Simulation summary

DFT-r2SCAN predicts that Ir2LaCa3 [#12] has a nearest neighbours (Ir–Ir) of 2.78 Å, a nearest neighbours (Ca–Ir) of 2.93 Å and a nearest neighbours (La–Ir) of 2.99 Å.
r2SCAN+rVV10 gives RuAl (110)/ML WSSe (S side down) a unrelaxed work of separation of 1.319 J/m², a spacing of 2.369 Å, a work function of the contact of 4.837 eV and a change of vacuum level on adding the sheet of -0.852 eV.
DFT-r2SCAN gives interstitial S in Sc8C4N [R-3m] a binding energy of one added S atom of 3.87 eV, a volume that one added S atom takes up of 11.2 Å³ and a change of the cell's net moment with one S atom added of 0.02 μB.
DFT-r2SCAN predicts that GaZn2AgTe4 [#121] (temperature: 300) has a lattice thermal conductivity in its best direction at 300 K by the Boltzmann equation in r2SCAN of 4.60 W/(m K), a mean lattice thermal conductivity with one isotope of each element at 300 K by the Boltzmann equation in r2SCAN of 4.56 W/(m K), a share of the heat-carrying phonons' scattering that is by four-phonon collisions at 300 K by the Boltzmann equation in r2SCAN of 19.8 %, a free path beyond which half of the heat is carried at 300 K by the Boltzmann equation in r2SCAN of 141.5 nm, a lattice thermal conductivity along a at 300 K by the Boltzmann equation in r2SCAN of 4.60 W/(m K) and a lattice thermal conductivity along b at 300 K by the Boltzmann equation in r2SCAN of 4.60 W/(m K).
r2SCAN+U gives Ti3Mn5Ca5Sr3O24 [#1] an energy above hull of 26 meV/atom and a density of 4.81 g/cm³.
r2SCAN+rVV10 predicts that InYBa2Te5(100) surface [#36] (top layer InYBa2Te5, then InYBa2Te5) has a computed gap at face of 0.93 eV.
DFT-r2SCAN gives Al2Mg6Ba [#123] an absorption of a small sphere in water (400 to 700 nm) of 12 μm²/μm³ and an absorption of a small sphere in water (700 to 1350 nm) of 3.4 μm²/μm³.
r2SCAN+U and HSE06 predicts that VTi2O4 [#43] (remark: signs depend on the cell's orientation) has a piezoelectric strain coefficient (d15) of 1.0 pC/N, a piezoelectric strain coefficient (d24) of 0.6 pC/N, a piezoelectric strain coefficient (d31) of 0.2 pC/N, a piezoelectric strain coefficient (d32) of 0.1 pC/N and a piezoelectric strain coefficient (d33) of 1.1 pC/N.
r2SCAN+rVV10 shifted to the HSE06 gap gives C18H12O4S4 [#2] an onset of direct absorption at 1 per μm of 3.17 eV, a computed onset above band gap of 0.21 eV, an onset of direct absorption at 10 per μm of 3.21 eV, a direct absorption at 589 nm of 0.00 per μm and an efficiency of an ideal solar cell 0.5 μm thick by direct absorption of 2.7 %.
PET-OMAD-S (machine-learned potential) predicts that Al2SSe2 [Imm2] has a bulk modulus of 27 GPa.
DFT-r2SCAN gives Sn2NiMgLa [#129] a quadrupole coupling size (Mg) of 2.91 MHz, a highest NQR line (Mg) of 0.872 MHz, a field gradient Vzz (Ni) of -1.40 ×10²¹ V/m², a field gradient's asymmetry (Ni) of 0.00, a quadrupole coupling size (Ni) of 5.50 MHz and a highest NQR line (Ni) of 2.75 MHz.
r2SCAN+rVV10 gives W3VSe8 [#25] (-1.5% (010) biaxial strain) a computed band gap of 0.00 eV.
DFT-HSE06 gives In6MgCa2(11-20) surface [#164] (film thickness 9.6 Å) a work function of 3.91 eV.
r2SCAN+rVV10 predicts that PbRb2SbH [#11] has a nearest neighbours (Rb–H) of 2.88 Å and a nearest neighbours (Pb–Sb) of 2.99 Å.
DFT-r2SCAN gives InAu2Y5 [#140] a density of 7.34 g/cm³.
PET-MAD-S 1.6 (machine-learned potential) predicts that PtCu2Ag [#40] has a lowest optical phonon at the zone centre (negative if imaginary) of 55.00 cm⁻¹.
r2SCAN+rVV10 with HSE06 band edges gives a P (010)/CuGaSe2 (110) junction a valence offset (film less substrate) of 1.06 eV and a conduction offset (film less substrate) of 0.0913 eV.
DFT-r2SCAN gives ordered Mg0.5Zn1.5Zr [#123] a unscreened plasma energy of free electrons of 4.47 eV, a least unscreened plasma energy over polarisations of 3.26 eV, a lowest plasmon of 14.53 eV, a sunlight absorbed by an opaque piece of 42 %, a daylight through a 10 nm film of 25 % and a width of hyperbolic range of 0.00 eV.
DFT-r2SCAN gives SrPtIn4 [Cmcm] a resistivity times mean free path along worst axis of 25.1 ×10⁻¹⁶ Ω m².
vdW-DF2 predicts that PbMg2SiSb4 [#82] (+0.8% (001) biaxial strain) has an energy relative to the unstrained cell of 0.582 meV/atom and a mean in-plane stress, positive in tension of 0.311 GPa.
DFT-HSE06 predicts that PtCa8N4 [#216] has a computed band gap of 0.77 eV.
DFT-r2SCAN predicts that MnFe14Ir [Cmmm] has a net magnetic moment of 2.64 μB per atom.
r2SCAN+rVV10 gives ULiSb2S6 [#14] a quadrupole coupling size (Sb) of 190 MHz and a highest NQR line (Sb) of 56.6 MHz.
r2SCAN+rVV10 predicts that C6H21Cl3N2 [P21] has an electrons per atom (filled shells, C 2p) of 3.1, a band centre from the valence band top (filled shells, C 2p) of -4.48 eV, an electrons per atom (filled shells, H 1s) of 0.6, a band centre from the valence band top (filled shells, H 1s) of -4.67 eV, an electrons per atom (filled shells, N 2p) of 2.9 and a band centre from the valence band top (filled shells, N 2p) of -6.09 eV.